Simulation summary

compound & space group & method & remark & total magnetic moment [μB/formula unit] \\
\hline
Sr2PtCu & P21/m & DFT-r2SCAN & - & 0.00 \\
Ni$_2$CdBr$_6$ & P$\bar{3}$1m & optB88-vdW+U & another spin order may be lower & 4.00 \\
TmBi2O4Br & P4/mmm & DFT-r2SCAN & 4f moments left out & 0.00 \\
Bi$_2$OS$_2$ & P4/nmm & r2SCAN+D4 & - & 0.00 \\
Al$_3$Ru & P6$_3$/mmc & DFT-r2SCAN & - & 0.00 \\
PtCaTe$_2$Cl$_2$ & P$\bar{3}$m1 & r2SCAN+rVV10 & - & 0.00 \\
AlLaN$_2$ & P4/nmm & DFT-r2SCAN & - & 0.00 \\
delafossite silver chromium dioxide & R$\bar{3}$m & DFT-PBEsol & other calculations of this phase find no net moment & 2.27 \\
cesium metaniobate & Pbcm & DFT-r2SCAN & - & 0.00 \\
IrLa$_2$I$_2$ & R$\bar{3}$m & r2SCAN+D3 & - & 0.00 \\
W2Re10C7 & P63/mmc & DFT-r2SCAN & - & 0.00 \\
AlBe$_3$FeB & R3m & DFT-r2SCAN & - & 0.00 \\
NiPt$_2$V & P2$_1$/m & DFT-PBE & - & 0.01 \\
VAgRb$_2$S$_4$ & Fddd & DFT-PBE & - & 0.00 \\
Cr4MnB2As & I4/mcm & DFT-PBE & - & 0.00 \\
LaNi2Sn2 & P4/nmm & DFT-r2SCAN & - & 0.00 \\